First-principles data

compound	space group	functional	magnon bandwidth [meV]
ScTiZn₂	P4/mmm, tetragonal	DFT (r2SCAN)	174